DFT results

compound; symmetry; system; method; remark; result
AgAsSeS; Pm; -; DFT (r2SCAN); -; "energy above hull 23 meV/atom; cohesive energy 2.95 eV/atom; states at Fermi level 0.008 per eV per atom; unenhanced Sommerfeld coefficient 0.076 mJ/(mol K²); density 5.48 g/cm³"
HfNb3C2N2; Cm; (010) surface, 6.1 Å film; PBEsol+DMFT; -; electronic heat capacity coefficient γ 5.408 mJ/(mol K²)
SiSeS; Ima2; -; r²SCAN+rVV10; -; "vibrational entropy (50 K) 15.0 J/(mol K); vibrational entropy (100 K) 34.5 J/(mol K); vibrational entropy (200 K) 65.7 J/(mol K); vibrational entropy (298 K) 89.1 J/(mol K); vibrational entropy (600 K) 136.8 J/(mol K); vibrational entropy (1000 K) 174.0 J/(mol K)"
non-crystalline Ti0.72Ta0.28O2.14; -; -; r²SCAN+rVV10; a learned potential made the glass; "vibrational entropy at 300 K 2.16 k_B per atom; zero-point energy 73.9 meV/atom"
Mg16Ge7Si8CN32; Cm; -; r²SCAN, harmonic; -; "ratio of the lowest phonon gap's upper edge to its lower (1 if there is no gap) by r2SCAN 1; zero-point energy by r2SCAN 91.9 meV per atom; vibrational entropy at 298 K by r2SCAN 774 J/(mol K)"
Ba6As3O; Cmc21; -; r²SCAN+rVV10; -; "vibrational entropy (50 K) 96 J/(mol K); vibrational entropy (100 K) 217 J/(mol K); vibrational entropy (200 K) 370 J/(mol K); vibrational entropy (298 K) 465 J/(mol K); vibrational entropy (600 K) 637 J/(mol K); vibrational entropy (1000 K) 764 J/(mol K)"
HfCoPdIn; P4/nmm; -; PBEsol+DMFT; -; electronic heat capacity coefficient γ 14.796 mJ/(mol K²)
Pd5AuAl6; Cmmm; -; DFT (r2SCAN); -; "energy above hull 46 meV/atom; cohesive energy 4.59 eV/atom; states at Fermi level 0.27 per eV per atom; unenhanced Sommerfeld coefficient 7.6 mJ/(mol K²); density 8.51 g/cm³; formation energy with spin-orbit coupling -0.800 eV/atom"
Fe2TlS3; P21/m; -; DFT (r2SCAN); -; "isochoric heat capacity (50 K) 52.8 J/(mol K); isochoric heat capacity (100 K) 86.4 J/(mol K); isochoric heat capacity (200 K) 123.0 J/(mol K); isochoric heat capacity (298 K) 136.2 J/(mol K); isochoric heat capacity (600 K) 145.8 J/(mol K); isochoric heat capacity (1000 K) 148.2 J/(mol K)"
RhMn2Se4; Cm; -; DFT (r2SCAN); -; "isochoric heat capacity (50 K) 57.4 J/(mol K); isochoric heat capacity (100 K) 119.7 J/(mol K); isochoric heat capacity (200 K) 157.5 J/(mol K); isochoric heat capacity (298 K) 166.6 J/(mol K); isochoric heat capacity (600 K) 172.2 J/(mol K); isochoric heat capacity (1000 K) 173.6 J/(mol K)"
Lu2CaO4; Pnma; -; DFT (r2SCAN); -; "vibrational entropy (50 K) 11.9 J/(mol K); vibrational entropy (100 K) 43.4 J/(mol K); vibrational entropy (200 K) 108.5 J/(mol K); vibrational entropy (298 K) 161.0 J/(mol K); vibrational entropy (600 K) 270.9 J/(mol K); vibrational entropy (1000 K) 357.0 J/(mol K)"
NpNiAgO6; P-31c; -; r²SCAN+U; -; "energy above hull 136 meV/atom; states at Fermi level 0.30 per eV per atom; unenhanced Sommerfeld coefficient 6.30 mJ/(mol K²); density 7.56 g/cm³; formation energy with spin-orbit coupling -1.628 eV/atom"